Computed values

formula & symmetry & system & method & result & experimental value \\
\hline
ordered Ba0.5Sr0.5O & R-3m, no. 166 & - & r²SCAN & average atomic volume at 300 K 19.43 Å³/atom; crystal density (300 K) 5.49 g/cm^3; bulk modulus without zero-point or thermal effects 83 GPa; 0 K bulk modulus 81 GPa; 300 K bulk modulus 79 GPa; heat capacity at constant pressure (T = 300 K) 47.0 J/(mol K) & - \\
NiAuZn2 & P4/mmm & - & r²SCAN & convex hull distance ΔE_hull 29 meV atom⁻¹; crystal binding energy relative to isolated atoms 2.97 eV atom⁻¹; density of states at the Fermi level 0.38 per eV per atom; γ_band 3.60 mJ/(mol K²); mass per unit volume 11.82 g/cm^3; formation enthalpy with spin-orbit coupling -0.219 eV atom⁻¹ & - \\
NbIr3 & R-3m, no. 166 & - & PBEsol+DMFT & Sommerfeld coefficient γ 3.476 mJ/(mol K²) & - \\
LaMg2Sn2 & I4/mmm, no. 139 & - & r²SCAN & convex hull distance ΔE_hull 35 meV atom⁻¹; crystal binding energy relative to isolated atoms 3.32 eV atom⁻¹; density of states at the Fermi level 0.47 per eV per atom; γ_band 5.55 mJ/(mol K²); mass per unit volume 5.27 g/cm^3; formation enthalpy with spin-orbit coupling -0.545 eV atom⁻¹ & - \\
SrPtZn2 & Cmcm & - & r²SCAN & convex hull distance ΔE_hull 12 meV atom⁻¹; crystal binding energy relative to isolated atoms 3.23 eV atom⁻¹; density of states at the Fermi level 0.47 per eV per atom; γ_band 4.40 mJ/(mol K²); mass per unit volume 7.96 g/cm^3; formation enthalpy with spin-orbit coupling -0.601 eV atom⁻¹ & - \\
MnPt3Cu & Cmcm & - & r²SCAN & convex hull distance ΔE_hull 32 meV atom⁻¹; crystal binding energy relative to isolated atoms 5.24 eV atom⁻¹; density of states at the Fermi level 0.48 per eV per atom; γ_band 5.65 mJ/(mol K²); mass per unit volume 16.36 g/cm^3; formation enthalpy with spin-orbit coupling -0.390 eV atom⁻¹ & - \\
Ti2PtGe2 & C2/m & - & r²SCAN & convex hull distance ΔE_hull 177 meV atom⁻¹; crystal binding energy relative to isolated atoms 5.23 eV atom⁻¹; density of states at the Fermi level 0.54 per eV per atom; γ_band 6.30 mJ/(mol K²); mass per unit volume 8.94 g/cm^3; formation enthalpy with spin-orbit coupling -0.668 eV atom⁻¹ & - \\
orthorhombic silver indium disulfide (AgInS2) & - & - & r2SCAN, harmonic & r2SCAN ratio of the top to the bottom of the first phonon gap (1 if gapless) 1.48; zero-point vibrational energy (ZPVE) from the r2SCAN meta-GGA 31.7 meV atom⁻¹; vibrational entropy S_vib at 298 K (r2SCAN) 151.6 J/(mol K) & - \\
Zr2Cu4GaAl & P-3m1 & - & r²SCAN & convex hull distance ΔE_hull 28 meV atom⁻¹; crystal binding energy relative to isolated atoms 4.55 eV atom⁻¹; density of states at the Fermi level 0.38 per eV per atom; γ_band 7.20 mJ/(mol K²); mass per unit volume 7.29 g/cm^3 & - \\
Ba6Ga2O & P21/c & - & r²SCAN & convex hull distance ΔE_hull 17 meV atom⁻¹; crystal binding energy relative to isolated atoms 3.13 eV atom⁻¹; density of states at the Fermi level 0.75 per eV per atom; γ_band 15.93 mJ/(mol K²); mass per unit volume 4.68 g/cm^3 & - \\
MoRu12 & Im-3, no. 204 & constrained to the MoAl12 lattice & PBEsol+DMFT & Sommerfeld coefficient γ 60.94 mJ/(mol K²) & - \\
Y2Cu5Al5 & Pmmm & - & r²SCAN & convex hull distance ΔE_hull 0.0 meV atom⁻¹; crystal binding energy relative to isolated atoms 4.29 eV atom⁻¹; density of states at the Fermi level 0.27 per eV per atom; γ_band 7.7 mJ/(mol K²); mass per unit volume 5.44 g/cm^3 & - \\
Mg3Au2Pb & P4/mmm & - & r²SCAN & convex hull distance ΔE_hull 29 meV atom⁻¹; crystal binding energy relative to isolated atoms 2.90 eV atom⁻¹; density of states at the Fermi level 0.31 per eV per atom; γ_band 4.38 mJ/(mol K²); mass per unit volume 9.22 g/cm^3; formation enthalpy with spin-orbit coupling -0.442 eV atom⁻¹ & - \\
Ni5AuSn6 & R-3, no. 148 & - & PBEsol+DMFT & Sommerfeld coefficient γ 14.04 mJ/(mol K²) & - \\
Th2ZrNbSb2 & Immm, no. 71 & - & r2SCAN, quasi-harmonic to first order, at constant pressure, with the electrons' part, if any & Cp(300 K) from r2SCAN 149.4 J/(mol K) & - \\
SrY2Si6 & P6/mmm, no. 191 & - & r²SCAN & convex hull distance ΔE_hull 109 meV atom⁻¹; crystal binding energy relative to isolated atoms 4.69 eV atom⁻¹; density of states at the Fermi level 0.51 per eV per atom; γ_band 10.71 mJ/(mol K²); mass per unit volume 3.98 g/cm^3 & - \\
Mg3IrO6 & R-3 & - & r²SCAN & isochoric molar heat capacity at 50 K 16 J/(mol K); isochoric molar heat capacity at 100 K 61 J/(mol K); isochoric molar heat capacity at 200 K 143 J/(mol K); isochoric molar heat capacity at 298 K 186 J/(mol K); isochoric molar heat capacity at 600 K 230 J/(mol K); isochoric molar heat capacity at 1000 K 242 J/(mol K) & - \\
Ti2CoPt & P4/mmm, no. 123 & - & r²SCAN & convex hull distance ΔE_hull 81 meV atom⁻¹; crystal binding energy relative to isolated atoms 5.57 eV atom⁻¹; density of states at the Fermi level 0.61 per eV per atom; γ_band 5.72 mJ/(mol K²); mass per unit volume 10.09 g/cm^3; formation enthalpy with spin-orbit coupling -0.620 eV atom⁻¹ & - \\
Sr3Co2Ga3 & C2/m, no. 12 & - & r²SCAN & convex hull distance ΔE_hull 162 meV atom⁻¹; crystal binding energy relative to isolated atoms 3.13 eV atom⁻¹; density of states at the Fermi level 0.65 per eV per atom; γ_band 12.16 mJ/(mol K²); mass per unit volume 4.97 g/cm^3 & - \\
tetragonal zirconium(IV) oxide (ZrO2) & - & at 5 GPa & r²SCAN & lowest zone-center optical phonon frequency (negative if imaginary) 134.4 cm^-1; directionally averaged linear coefficient of thermal expansion (CTE) at 300 K 8.303 ×10⁻⁶ K⁻¹; basal-plane linear expansion coefficient α⊥ at 300 K 7.417 ×10⁻⁶ K⁻¹; linear thermal expansion coefficient parallel to the c axis at 300 K 10.07 ×10⁻⁶ K⁻¹; Grüneisen parameter at 300 K 1.880; isobaric heat capacity at 300 K 56.49 J/(mol K) & ZrO2 (tetragonal, P42/nmc) at ambient pressure: linear thermal expansion coefficient = 10 10⁻⁶/K (ceramic, yttria-stabilised (Y-TZP)), linear thermal expansion coefficient = 10.5 10⁻⁶/K (273 to 1273 K), linear thermal expansion coefficient = 11.4 10⁻⁶/K (along c, yttria-stabilised), heat capacity = 51.6 J/(mol K) (ceramic, 298 K) \\
WPd3Cu2(110) surface & P4/mmm, no. 123 & slab thickness = 3.9 Å & PBEsol+DMFT & Sommerfeld coefficient γ 11.184 mJ/(mol K²) & - \\
La3MgIn & C2/m, no. 12 & - & r²SCAN & convex hull distance ΔE_hull 76 meV atom⁻¹; crystal binding energy relative to isolated atoms 3.46 eV atom⁻¹; density of states at the Fermi level 0.75 per eV per atom; γ_band 8.85 mJ/(mol K²); mass per unit volume 5.67 g/cm^3 & - \\
K2PdCl4 (potassium chloropalladite) & P4/mmm, no. 123 & - & GGA-PBEsol & entropy at 298.15 K 273.14 J/(mol K) & - \\
Ti5Zn & Cmmm, no. 65 & - & r²SCAN & convex hull distance ΔE_hull 23 meV atom⁻¹; crystal binding energy relative to isolated atoms 4.22 eV atom⁻¹; density of states at the Fermi level 0.62 per eV per atom; γ_band 8.70 mJ/(mol K²); mass per unit volume 5.04 g/cm^3 & - \\